Computed values

hcp Hf, external pressure of 1 GPa; DFT (PBE); density of states N(E) averaged over approximately EF ± 0.2 eV 0.778 states/eV per atom; avg. Fermi velocity vF 3.594 10⁵ m/s
CdSb2Zn2 (space group P-3m1, #164); DFT (r2SCAN); density of states N(E) averaged over approximately EF ± 0.2 eV 0.230 states/eV per atom
AgBiSe2 (space group P4/mmm, #123); r²SCAN+rVV10; density of states N(E) averaged over approximately EF ± 0.2 eV 0.233 states/eV per atom
beta1-Ni3Si, -0.8% [110] uniaxial strain; DFT (PBE) (remark: doubtful); density of states N(E) averaged over approximately EF ± 0.2 eV 0.471 states/eV per atom
CdTi2 (space group I4/mmm, #139); DFT (PBEsol); density of states N(E) averaged over approximately EF ± 0.2 eV 0.631 states/eV per atom; avg. Fermi velocity vF 2.872 10⁵ m/s; intraband plasma frequency ωp (isotropic average) 3.382 eV; Drude plasma frequency for light polarized in the basal plane 3.476 eV; c-axis Drude plasma frequency 3.185 eV; directionally averaged resistivity–mean free path product 16.25 10⁻¹⁶ Ω m²
CSi3 (space group R3m, #160); DFT (r2SCAN); density of states N(E) averaged over approximately EF ± 0.2 eV 0.154 states/eV per atom; avg. Fermi velocity vF 6.835 10⁵ m/s
Tl (space group P6_3/mmc, #194), external pressure of 1 GPa; DFT (PBE); density of states N(E) averaged over approximately EF ± 0.2 eV 0.430 states/eV per atom; avg. Fermi velocity vF 11.03 10⁵ m/s
PTa (space group P-6m2, #187); DFT (r2SCAN); density of states N(E) averaged over approximately EF ± 0.2 eV 0.141 states/eV per atom; intraband plasma frequency ωp (isotropic average) 2.147 eV; Drude plasma frequency for light polarized in the basal plane 1.908 eV; c-axis Drude plasma frequency 2.560 eV; directionally averaged resistivity–mean free path product 51.08 10⁻¹⁶ Ω m²; ρ0λ within the basal plane 62.81 10⁻¹⁶ Ω m²